First-principles data

rev-vdW-DF2 run on Nd2CF2 (P-3m1) (remark: 4f moments left out) finished: magnetic moment per formula unit = 0.00 μB
RPBE run on CeRu4P12 (Im-3) finished: total spin moment = 0.00 μB per formula unit
r²SCAN+rVV10 run on Ac5Ge3 (P63/mcm) (remark: the magnetic order is undecided) finished: net magnetic moment = 0.67 μB per formula unit
GGA-PBEsol run on CoPtB (Fmmm) (remark: another spin order may be lower) finished: net magnetic moment = 1.07 μB per formula unit
r2SCAN meta-GGA run on MnVO3 (Im-3) finished: magnetic moment per formula unit = 3.5 μB
optB88-vdW run on BiInTe (Pnma) finished: net magnetisation = 0.00 μB per formula unit
HSE06 hybrid DFT run on SrFe2SnO6 (P4/mmm) (remark: another spin order may be lower) finished: net magnetic moment = 8.25 μB per formula unit
GGA-PBE run on PtPdNi2 (C2/m) (remark: another spin order may be lower) finished: magnetic moment = 2.03 μB/formula unit